Simulation summary

Q: What does rev-vdW-DF2 give for cadmium substituting for silver in tetragonal Ca4MgAg in P4/mmm (1-in-4 replacement)?
A: The density of states within about 0.4 eV of the Fermi level is 0.880 states/eV per atom.

Task: estimate the HSE06 + spin-orbit coupling result for mobile holes (h⁺) in orthorhombic dicalcium aluminate in Fmmm.
Answer: Seebeck coefficient at 900 K (doping 1e+18 per cm³) 683 μV/K, Seebeck coefficient at 900 K (doping 1e+19 per cm³) 484 μV/K, Seebeck coefficient at 900 K (doping 1e+20 per cm³) 286 μV/K and Seebeck coefficient at 900 K (doping 1e+21 per cm³) 101 μV/K

Task: estimate the r²SCAN result for hexagonal TmCuO2 in P6_3/mmc.
Answer: hole self-trapping energy 0.08 eV and depth of the self-trapped hole's level 0.76 eV

Q: What does r²SCAN give for MgScGaO4 in Imma?
A: The bulk modulus is 180 GPa.

Task: estimate the r²SCAN result for the (110) face of cubic Y6Al2O in Fm-3m (terminated by half a layer of Y, with Y2Al2O beneath).
Answer: outer atoms move out from slab middle (Y) -0.07 Å

Q: What does GW (G₀W₀@PBE) give for CaC2 in I4/mmm (at 2 GPa)?
A: The calculated band gap is 2.82 eV.

Q: What does r²SCAN give for monoclinic CsAs3O8 in C2/c?
A: The formation energy is -1.45 eV/atom.

Task: estimate the r²SCAN result for SrCo2Al5 in Immm.
Answer: magnetic moment 0.00 μB/atom

Task: estimate the PBEsol result for rhombohedral RbInO2 in R3m.
Answer: long-wavelength refractive index (mean over directions) 2.027 and birefringence (extraordinary less ordinary index) -0.108

Task: estimate the vdW-DF result for orthorhombic Pd4Sn in Cmmm.
Answer: volume 19.1 Å³/atom

Task: estimate the HISS result for the (010) face of orthorhombic Cd4HgS4Se in Imm2 (slab thickness = 8.3 Å).
Answer: calculated band gap 2.30 eV

Q: What does r²SCAN+rVV10 give for rhombohedral Ge2VSe4 in R-3m?
A: The mean Bader charge (Ge) is 0.74 e, the mean Bader charge (V) is 1.37 e and the mean Bader charge (Se) is -0.71 e.